DFT results

At the MACE-MPA-0 (machine-learned potential) level, VRu5 (P1) shows a volume of the conventional unit cell of 83.16 Å³, a number of atoms in the cell of 6 and a volume per atom of 13.86 Å³.

According to vdW-DF2, C4H6Te4 (P21/c) has a volume of the unit cell (Z = 2) of 491.5 Å³ and a volume per atom of 17.55 Å³.

At the rev-vdW-DF2 level, zinc-blende MgSe (F-43m) shows a conventional cell volume of 217.9 Å³, a number of atoms in the cell of 8 and a volume per atom of 27.23 Å³.

At the DFT-r2SCAN level, Sc$_4$As$_2$PSe (P4/mmm, #123) shows a conventional cell volume of 159.8 Å³ and a number of formula units Z of 1.

According to PET-OMat-S (machine-learned potential), ZnHgCdMgO$_4$ (Cm, #8) has a unit cell volume of 236.2 Å³ and a number of formula units Z of 2.

At the DFT-r2SCAN level, SrPb2S3 (P-3m1) shows a volume of the unit cell (Z = 1) of 162.6 Å³ and a volume per atom of 27.11 Å³.

According to DFT-r2SCAN, Al$_2$GaNAs$_2$ (Imm2, #44) has a cell volume (12 atoms) of 217.6 Å³ and a volume per atom of 18.13 Å³.

According to Stillinger-Weber (force field), HgCdZn$_2$Te$_3$Se (Cm, #8) has a cell volume of 470.9 Å³ and a number of formula units Z of 2.